Computed values

## VNi$_{2}$Ru (I$\bar{4}$m2)
r2SCAN results
energy above hull: 77 meV/atom
cohesive energy: 5.21 eV/atom
states at Fermi level: 0.99 per eV per atom
unenhanced Sommerfeld coefficient: 9.36 mJ/(mol K²)
density: 9.40 g/cm³